DFT results

1. MoPt2Cu [#47]: EAM (force field) unit cell volume 57.29 Å³, number of atoms in the cell 4
2. β-Ga2O3 [#12]: r²SCAN unit-cell volume 210.0 Å³, number of formula units Z 4
3. 3R-WS2 [R3m]: rev-vdW-DF2 volume of the unit cell (hexagonal axes, Z = 3) 161.6 Å³, volume per atom 17.96 Å³
4. HfTaTe4 [#10]: r2SCAN+D3(BJ) unit cell volume 171.1 Å³, number of formula units Z 1, volume per atom 28.52 Å³
5. CaLaPdCu [Amm2]: HSE06 volume of the unit cell (8 atoms) 201.2 Å³
6. Ag2SiSe3 [#36]: HSE06 conventional cell volume (24 atoms) 601.6 Å³, volume per atom 25.07 Å³
7. Pt2PbGa2 [#194]: r²SCAN unit cell volume (10 atoms) 194.0 Å³, volume per atom 19.40 Å³
8. FeTe2 [#205]: r²SCAN cell volume V 296.4 Å³, number of formula units Z 4, volume per atom 24.70 Å³